First-principles data

We ran r2SCAN+U on UHgCsBr6 in P-31c and found that its volume is 44 Å3/atom.